First-principles data

Pt2SeS [Fmmm], -1.5% uniaxial strain along [100]
functional: PET-OMAD-S (machine-learned potential)
wavenumber of the lowest-lying optical phonon at the Brillouin zone centre (negative if imaginary): 52.30 cm-1

indium gallium aluminum phosphide InGa5AlP7 [R3m, rhombohedral]
functional: r2SCAN meta-GGA
wavenumber of the lowest-lying optical phonon at the Brillouin zone centre (negative if imaginary): 42.52 cm-1
Tr(κL)/3 at 300 K: 39.43 W/mK
κL (⊥ c, 300 K): 47.04 W/mK
κL,c(300 K): 24.22 W/mK
isotropic average of the lattice thermal conductivity tensor at 300 K in the absence of isotopic disorder: 41.05 W/mK